First-principles data

Formula; Symmetry; Theory; Result
Zr2Si; No. 62; r2SCAN meta-GGA; "mean Bader charge (Zr) 1.02 e; mean Bader charge (Si) -2.05 e"
LaZrRh2; No. 123; r2SCAN meta-GGA; "mean Bader charge (La) 1.22 e; mean Bader charge (Zr) 1.64 e; mean Bader charge (Rh) -1.43 e"
Ti4V2In3C3; No. 15; r2SCAN meta-GGA; "mean Bader charge (Ti) 1.47 e; mean Bader charge (V) 1.19 e; mean Bader charge (In) -0.73 e; mean Bader charge (C) -2.03 e"
BaCuF6; No. 2; r2SCAN meta-GGA; "mean Bader charge (Ba) 1.79 e; mean Bader charge (Cu) 1.83 e; mean Bader charge (F) -0.60 e"
YRh6Si4; No. 187; r2SCAN meta-GGA; "mean Bader charge (Y) 1.81 e; mean Bader charge (Rh) -0.75 e; mean Bader charge (Si) 0.68 e"
Y3Mg4; No. 176; r2SCAN meta-GGA; mean Bader charge (Mg) -0.36 e
BaAs2Te2Se6; P-1; r2SCAN+rVV10; "mean Bader charge (Ba) 1.50 e; mean Bader charge (As) 0.54 e; mean Bader charge (Te) 0.42 e; mean Bader charge (Se) -0.57 e"
EuYIn2; No. 123; r2SCAN meta-GGA; "mean Bader charge (Eu) 1.13 e; mean Bader charge (Y) 1.44 e; mean Bader charge (In) -1.28 e"
C7H3Br2NO5; No. 14; r2SCAN+rVV10; "mean Bader charge (C) 0.41 e; mean Bader charge (H) 0.48 e; mean Bader charge (O) -0.93 e; mean Bader charge (N) 0.31 e; mean Bader charge (Br) 0.00 e"
LaAg3Se3; No. 148; r2SCAN+rVV10; "mean Bader charge (Ag) 0.27 e; mean Bader charge (La) 1.79 e; mean Bader charge (Se) -0.87 e"
CuAu6; No. 166; r2SCAN meta-GGA; "mean Bader charge (Cu) 0.42 e; mean Bader charge (Au) -0.07 e"
Y2PtAl; No. 11; r2SCAN meta-GGA; "mean Bader charge (Y) 1.60 e; mean Bader charge (Pt) -2.83 e; mean Bader charge (Al) -0.37 e"
HfPd2Zn; Fm-3m; r2SCAN meta-GGA; "mean Bader charge (Hf) 1.81 e; mean Bader charge (Pd) -1.01 e; mean Bader charge (Zn) 0.21 e"
BiSb4S8; No. 216; r2SCAN+rVV10; "mean Bader charge (Bi) 1.32 e; mean Bader charge (Sb) 1.33 e; mean Bader charge (S) -0.83 e"
Zr3Al5; I4/mmm; r2SCAN meta-GGA; "mean Bader charge (Zr) 0.76 e; mean Bader charge (Al) -0.46 e"
CaCuSeF; No. 129; r2SCAN meta-GGA; "mean Bader charge (Ca) 1.61 e; mean Bader charge (Cu) 0.34 e; mean Bader charge (Se) -1.09 e; mean Bader charge (F) -0.86 e"